Computed values

tetragonal Ca₄AgAl (#123); r²SCAN; shear modulus 16.5 GPa; Young's modulus 41.2 GPa; Poisson ratio 0.25; density 2.63 g/cm³; hydrostatic bulk modulus 27.3 GPa; universal anisotropy index 0.38
tetragonal WMo₂ (#139); PBEsol; shear modulus 137 GPa; Young's modulus 356 GPa